formula, symmetry, functional, unit cell volume (6 atoms) [Å³], volume per atom [Å³]
VOCl (vanadium(III) oxychloride), "Pmmn, no. 59", rev-vdW-DF2, 97.09, 16.18